With r²SCAN, we obtain for Au2RbCs3AsP in Pm, No. 6 an average of the 15 shortest interatomic distances from the Rb site of 3.968 Å.